Calculated properties

Compound, Theory, Remark, Effective work function [eV]
Ir3Bi/amorphous HfO2, r2SCAN, a learned potential made the glass; this method failed a lab check: effective work function on HfO₂, 4.27
Zr3Mo/amorphous HfO2, r2SCAN, a learned potential made the glass; this method failed a lab check: effective work function on HfO₂, 3.531